We ran r2SCAN on ordered GeS₀.₂₅Se₀.₇₅ (R-3m) and found that its unit cell volume (hexagonal axes, 24 atoms) is 516.7 Å³. When SrAg2Se2 (P-3m1) is calculated with rSCAN, the conventional cell volume (Z = 1) is 124.4 Å³. We ran r2SCAN on Hg₂MgS₃ (Cmc2₁) and found that its unit cell volume (24 atoms) is 596.9 Å³ and its volume per atom is 24.87 Å³. When TiO2 (Fd-3m) is calculated with PBEsol, the cell volume (Z = 8) is 582.0 Å³ and the volume per atom is 24.25 Å³. We ran r2SCAN+rVV10 on 12R-PbI₂ and found that its cell volume V (hexagonal axes) is 763.7 Å³ and its number of formula units Z is 6. We ran PBEsol on Cs2NiRhS4 (P2/c) and found that its conventional cell volume (16 atoms) is 338.8 Å³ and its volume per atom is 21.17 Å³. When LaIrRh (Imma) is calculated with HISS, the volume of the unit cell (Z = 4) is 222.3 Å³. When cubic WO₃ is calculated with PBEsol, the conventional cell volume is 55.19 Å³, the number of formula units Z is 1 and the volume per atom is 13.80 Å³. We ran r2SCAN on ZrScMnS₄ (Imma) and found that its unit cell volume (28 atoms) is 593.9 Å³. When Au₂Cs₂Br₅Cl (Fmm2) is calculated with PET-OMat-S (machine-learned potential), the volume of the unit cell is 1473 Å³ and the number of formula units Z is 4. We ran PBEsol on Au₃SbS₃ (R3c) and found that its unit cell volume (hexagonal axes, Z = 6) is 892.5 Å³. We ran r2SCAN0+SOC on MgCa₂NP (P4/mmm) and found that its volume of the conventional unit cell is 92.45 Å³, its number of atoms in the cell is 5 and its volume per atom is 18.49 Å³. When CoFeTa₄ (I422) is calculated with HSE06, the cell volume is 183.7 Å³, the number of atoms in the cell is 12 and the volume per atom is 15.30 Å³. When PuBr3-type NdBr₃ is calculated with r2SCAN+D3(BJ), the unit cell volume is 475.6 Å³ and the number of formula units Z is 4. We ran HSE06 on cubic perovskite FeSrO₃ (Pm-3m) and found that its cell volume V is 56.40 Å³, its number of formula units Z is 1 and its volume per atom is 11.28 Å³. When Cu₂BaSe₂ (P-3m1) is calculated with HSE06, the conventional cell volume (Z = 1) is 115.7 Å³ and the volume per atom is 23.14 Å³.